B1 La3 O9 W1 (space group P6<sub>3</sub>), at 300 K / DFT (r2SCAN) / a-axis lattice thermal conductivity of a single 100 nm grain 1.1 W m⁻¹ K⁻¹ / intragrain lattice thermal conductivity along b for a grain size of 100 nm 1.1 W m⁻¹ K⁻¹ / lattice contribution to the thermal conductivity along c within one grain of size 100 nm 1.4 W m⁻¹ K⁻¹
F4 O1 V2 (space group C2/c), at 600 K / r²SCAN+U / a-axis lattice thermal conductivity of a single 100 nm grain 3.3 W m⁻¹ K⁻¹ / intragrain lattice thermal conductivity along b for a grain size of 100 nm 3.2 W m⁻¹ K⁻¹ / lattice contribution to the thermal conductivity along c within one grain of size 100 nm 4.3 W m⁻¹ K⁻¹